DFT (r2SCAN) gives HfTaReNi (F-43m) a unit cell volume (Z = 4) of 256.2 Å³.